Calculated properties

La2AsTe (space group #160); r²SCAN; conventional cell volume (hexagonal axes, Z = 3): 386.8 Å³; volume per atom: 32.23 Å³
LuAlB2O6 (space group #148); OFR2; unit cell volume (hexagonal axes, Z = 3): 284.4 Å³
Ba3Ga2WO9 (space group #164); PET-OMat-S+D3(BJ) (machine-learned potential); unit cell volume (15 atoms): 199.0 Å³
AlSe (space group #225); r²SCAN; unit cell volume: 161.6 Å³; number of atoms in the cell: 8
Li5MgMnN4 (space group #59); r2SCANh; cell volume (22 atoms): 206.8 Å³
PbGeTeS (space group #31); GGA-PBE; cell volume V: 445.6 Å³; number of atoms in the cell: 16
Al (space group Fm-3m); r²SCAN; volume of the conventional unit cell (4 atoms): 63.40 Å³
BiBO3 (space group R-3c); r2SCAN+rVV10; cell volume V (hexagonal axes, 30 atoms): 387.3 Å³
BI3 (space group P63/mmc); r2SCAN+rVV10; conventional cell volume: 408.0 Å³; number of formula units Z: 2
Ac2O2BrCl (space group P4mm); MACE-MPA-0+D3(BJ) (machine-learned potential); cell volume V: 127.3 Å³; number of formula units Z: 1
Hg2(BF4)F3 (space group #166); HSE06+D3; unit cell volume (hexagonal axes): 934.2 Å³; number of atoms in the cell: 60
MnFe2CoAl4 (space group P4/mmm); r²SCAN; unit-cell volume (Z = 1): 101.7 Å³